Computed values

We ran DFT (r2SCAN) on a dilute solid solution of copper in Hf2Ti4N5 (space group C2/m) and found that its solution energy of Cu is 2.43 eV, its solution energy of Cu at the solubility limit is 2.52 eV, its volume change per Cu solute atom is 9.6 Å3 and its heat of solution at saturation minus that from the element is 0.09 eV.